Computed values

1. PdPt₅Se₁₂ (C2/m): r2SCAN+rVV10 distance to the convex hull 5 meV/atom, cohesive energy (E_coh) 4.17 eV atom⁻¹, Fermi-level density of states 0.02 per eV per atom, band-structure Sommerfeld coefficient γ_band 0.9 mJ/(mol K²), ρ 8.56 g cm⁻³, formation energy with SOC -0.410 eV atom⁻¹